First-principles data

With DFT (r2SCAN), we obtain for orthorhombic BiInO3 (space group Pna21, no. 33) a r2SCAN-calculated ε_inf of 5.44.

With DFT (r2SCAN), we obtain for Na2SnCl6 (space group R-3) a r2SCAN-calculated ε_inf of 2.78.

Calculations on monoclinic LiCuSb2S4 (space group P21/m, no. 11) with DFT (r2SCAN) yield a r2SCAN-calculated ε_inf of 9.60.

With DFT (r2SCAN), we obtain for ilmenite-type ZnTiO3 (space group R-3, no. 148) a r2SCAN-calculated ε_inf of 5.32.

Calculations on rhombohedral Rb2Al2As2O7 (space group R-3m, no. 166) with DFT (r2SCAN) yield a r2SCAN-calculated ε_inf of 2.71.

Calculations on BiCl3 (space group P63/m) with DFT (r2SCAN) yield a r2SCAN-calculated ε_inf of 5.25.

With DFT (r2SCAN), we obtain for CdSb2O4 (space group C2/m) a r2SCAN-calculated ε_inf of 4.86.

Calculations on TiPN3 (space group Cc) with DFT (r2SCAN) yield a r2SCAN-calculated ε_inf of 6.31.

Calculations on monoclinic ZrTiN2Cl2 (space group P21/m, no. 11) with DFT (r2SCAN) yield a r2SCAN-calculated ε_inf of 5.87.

With DFT (r2SCAN), we obtain for tetragonal ZnBe(SeCN)4 (space group I-4, no. 82) a r2SCAN-calculated ε_inf of 3.43.

Calculations on NbS2Br2 (space group P-1) with DFT (r2SCAN) yield a r2SCAN-calculated ε_inf of 5.29.

With DFT (r2SCAN), we obtain for cubic KClO4 a r2SCAN-calculated ε_inf of 2.04.